First-principles data

## orthorhombic intermetallic Y3Co2Ga3 (Cmcm)
r2SCAN results
energy above hull (E_hull): 63 meV atom⁻¹
atomization energy per atom: 4.30 eV per atom
total DOS at the Fermi energy: 0.53 per eV per atom
unenhanced Sommerfeld coefficient γ: 10.00 mJ/(mol K²)
ρ: 6.28 g/cc

## TiMoN2 (Pmmn)
r2SCAN results
energy above hull (E_hull): 51 meV atom⁻¹
atomization energy per atom: 6.17 eV per atom
total DOS at the Fermi energy: 0.17 per eV per atom
unenhanced Sommerfeld coefficient γ: 1.60 mJ/(mol K²)
ρ: 7.39 g/cc

## monoclinic Ag5 P1 Te6 (C2/m)
r2SCAN+rVV10 results
energy above hull (E_hull): 61 meV atom⁻¹
atomization energy per atom: 2.86 eV per atom
total DOS at the Fermi energy: 0.48 per eV per atom
unenhanced Sommerfeld coefficient γ: 13.6 mJ/(mol K²)
ρ: 7.66 g/cc
spin-orbit-corrected formation energy per atom: 0.009 eV per atom

## orthorhombic intermetallic HfZr2Ni (Cmcm)
r2SCAN results
energy above hull (E_hull): 21 meV atom⁻¹
atomization energy per atom: 5.83 eV per atom
total DOS at the Fermi energy: 1.09 per eV per atom
unenhanced Sommerfeld coefficient γ: 10.32 mJ/(mol K²)
ρ: 8.88 g/cc
spin-orbit-corrected formation energy per atom: -0.233 eV per atom